Simulation summary

GdFe2Ge2 (space group I4/mmm)
functional: DFT-r2SCAN
shear modulus: 60.2 GPa
Young's modulus: 153 GPa
Poisson ratio: 0.27
density: 8.14 g/cm³
hydrostatic bulk modulus: 112 GPa
universal anisotropy index: 0.25